Simulation summary

Within PBEsol+D3(BJ), ordered W₀.₅Mo₀.₅Te₂ (#187) is found to have a C13 of 25.93 GPa, a C33 of 107.4 GPa, a C44 of 47.72 GPa and a Poisson's ratio ν_H in the Hill approximation of 0.172.
Within LDA, Hf2CN (P4/mmm) is found to have a C13 of 114.1 GPa, a C33 of 634.0 GPa, a C44 of 186.1 GPa, a Poisson's ratio ν_H in the Hill approximation of 0.204, a polycrystalline P-wave velocity of 6.443 km s⁻¹ and a polycrystalline transverse sound velocity of 3.929 km s⁻¹.
Within PBEsol, TiRhAl2 (P4/mmm) is found to have a C13 of 120.7 GPa, a C33 of 215.9 GPa, a C44 of 111.3 GPa, an unscreened plasma energy averaged over polarisation directions of 4.803 eV, a ħω_p,ab of 5.180 eV and an ω_p ∥ c of 3.943 eV.
Al₃PAs₂ (#119) was studied in PBEsol, where its C13 equals 58.21 GPa, its C33 equals 113.4 GPa, its C44 equals 53.70 GPa, its Poisson's ratio ν_H in the Hill approximation equals 0.272, its empirical Vickers hardness estimate equals 6.260 GPa and its polycrystalline P-wave velocity equals 6.347 km s⁻¹.
MgSnN₂ (magnesium tin nitride) (#166) was studied in PBEsol, where its C13 equals 57.12 GPa, its C33 equals 343.2 GPa, its C44 equals 101.9 GPa, its Poisson's ratio ν_H in the Hill approximation equals 0.206, its polycrystalline P-wave velocity equals 7.275 km s⁻¹ and its polycrystalline transverse sound velocity equals 4.426 km s⁻¹.
KSnP (#186) was studied in PBEsol, where its C13 equals 15.86 GPa, its C33 equals 47.46 GPa, its C44 equals 17.04 GPa, its Poisson's ratio ν_H in the Hill approximation equals 0.237, its polycrystalline P-wave velocity equals 4.004 km s⁻¹ and its polycrystalline transverse sound velocity equals 2.352 km s⁻¹.
WMo₂ (#139) was studied in PBEsol, where its C13 equals 187.1 GPa, its C33 equals 512.7 GPa, its C44 equals 121.7 GPa, its Poisson's ratio ν_H in the Hill approximation equals 0.300, its polycrystalline P-wave velocity equals 5.965 km s⁻¹ and its polycrystalline transverse sound velocity equals 3.188 km s⁻¹.
IrCu (#123) was studied in r2SCAN, where its C13 equals 220.1 GPa, its C33 equals 257.8 GPa, its C44 equals 114.5 GPa, its Poisson's ratio ν_H in the Hill approximation equals 0.359, its polycrystalline P-wave velocity equals 4.675 km s⁻¹ and its polycrystalline transverse sound velocity equals 2.193 km s⁻¹.
TaNb (P4/nmm) was studied in PBEsol, where its C13 equals 152.1 GPa, its C33 equals 281.0 GPa, its C44 equals 43.02 GPa, its unscreened plasma energy averaged over polarisation directions equals 8.396 eV, its ħω_p,ab equals 8.293 eV and its ω_p ∥ c equals 8.599 eV.
ScGaAlN₃ (#156) was studied in PBEsol, where its C13 equals 93.64 GPa, its C33 equals 506.5 GPa, its C44 equals 120.5 GPa, its Poisson's ratio ν_H in the Hill approximation equals 0.241, its polycrystalline P-wave velocity equals 8.976 km s⁻¹ and its polycrystalline transverse sound velocity equals 5.243 km s⁻¹.
Within PBEsol, Mo2AsP (P-6m2) is found to have a C13 of 163.9 GPa, a C33 of 459.1 GPa, a C44 of 173.6 GPa, an unscreened plasma energy averaged over polarisation directions of 5.299 eV, a ħω_p,ab of 4.929 eV and an ω_p ∥ c of 5.971 eV.
Within LDA, TaW₂ (#139) is found to have a C13 of 197.2 GPa, a C33 of 479.2 GPa, a C44 of 126.4 GPa, a Poisson's ratio ν_H in the Hill approximation of 0.302, a polycrystalline P-wave velocity of 4.984 km s⁻¹ and a polycrystalline transverse sound velocity of 2.652 km s⁻¹.
Within PBEsol, In₂AlPAs₂ (#119) is found to have a C13 of 50.32 GPa, a C33 of 92.26 GPa, a C44 of 42.70 GPa, a Poisson's ratio ν_H in the Hill approximation of 0.285, an empirical Vickers hardness estimate of 4.901 GPa and a polycrystalline P-wave velocity of 4.757 km s⁻¹.
ordered Sc₀.₂₅Ga₀.₅Al₀.₂₅N (#111) was studied in PBEsol, where its C13 equals 145.6 GPa, its C33 equals 230.1 GPa, its C44 equals 105.1 GPa, its Poisson's ratio ν_H in the Hill approximation equals 0.315, its polycrystalline P-wave velocity equals 7.665 km s⁻¹ and its polycrystalline transverse sound velocity equals 3.981 km s⁻¹.
Within r2SCAN, AgNiSn₂ (#164) is found to have a C13 of 64.06 GPa, a C33 of 135.5 GPa, a C44 of 48.33 GPa, an unscreened plasma energy averaged over polarisation directions of 6.453 eV, a ħω_p,ab of 7.143 eV and an ω_p ∥ c of 4.783 eV.
Within r2SCAN, RuAgPt₂ (#156) is found to have a C13 of 143.8 GPa, a C33 of 313.6 GPa, a C44 of 35.68 GPa, an unscreened plasma energy averaged over polarisation directions of 5.315 eV, a ħω_p,ab of 5.922 eV and an ω_p ∥ c of 3.824 eV.
ordered AlSb₀.₇₅As₀.₂₅ (#160) was studied in PBE, where its C13 equals 26.24 GPa, its C33 equals 106.8 GPa, its C44 equals 28.12 GPa, its Poisson's ratio ν_H in the Hill approximation equals 0.249, its empirical Vickers hardness estimate equals 4.769 GPa and its polycrystalline P-wave velocity equals 4.875 km s⁻¹.
Within PBEsol, WTaCSi (#156) is found to have a C13 of 186.7 GPa, a C33 of 489.8 GPa, a C44 of 187.1 GPa, an unscreened plasma energy averaged over polarisation directions of 4.076 eV, a ħω_p,ab of 3.970 eV and an ω_p ∥ c of 4.278 eV.
ordered W₀.₅Mo₀.₅Ge₀.₅Si₀.₅ (#156) was studied in PBEsol, where its C13 equals 187.7 GPa, its C33 equals 390.5 GPa, its C44 equals 196.5 GPa, its unscreened plasma energy averaged over polarisation directions equals 3.596 eV, its ħω_p,ab equals 3.253 eV and its ω_p ∥ c equals 4.199 eV.
Within PBEsol, ZrWN (#156) is found to have a C13 of 177.7 GPa, a C33 of 440.7 GPa, a C44 of 111.0 GPa, an unscreened plasma energy averaged over polarisation directions of 4.983 eV, a ħω_p,ab of 4.798 eV and an ω_p ∥ c of 5.335 eV.
Within PBEsol, InGaAl2P4 (P-42m) is found to have a C13 of 61.21 GPa, a C33 of 116.4 GPa, a C44 of 55.54 GPa, a Poisson's ratio ν_H in the Hill approximation of 0.275, an empirical Vickers hardness estimate of 6.469 GPa and a polycrystalline P-wave velocity of 6.277 km s⁻¹.
Within PBEsol, NbVN2 (P-6m2) is found to have a C13 of 152.3 GPa, a C33 of 852.6 GPa, a C44 of 243.6 GPa, a Poisson's ratio ν_H in the Hill approximation of 0.218, a polycrystalline P-wave velocity of 9.376 km s⁻¹ and a polycrystalline transverse sound velocity of 5.630 km s⁻¹.
Within PBE+D3(BJ), ZnSiN₂ (zinc silicon nitride) (#160) ((0001) plane strained biaxially by -1.5%) is found to have a C13 of 100.7 GPa, a C33 of 396.0 GPa, a C44 of 73.27 GPa, a strain energy E_s of 6.054 meV atom⁻¹, an average in-plane normal stress (+ tensile, − compressive) of -6.196 GPa and a Poisson's ratio ν_H in the Hill approximation of 0.292.
NiAs-type scandium monotelluride (#194) was studied in r2SCAN, where its C13 equals 60.08 GPa, its C33 equals 112.5 GPa, its C44 equals 63.07 GPa, its unscreened plasma energy averaged over polarisation directions equals 3.131 eV, its ħω_p,ab equals 2.669 eV and its ω_p ∥ c equals 3.894 eV.